r2SCAN+rVV10 run on fcc Pt(111) deposited on monoclinic Y2SiO5(11-1) finished: shortest distance across the interface = 2.05 Å, interface dipole barrier = 1.70 eV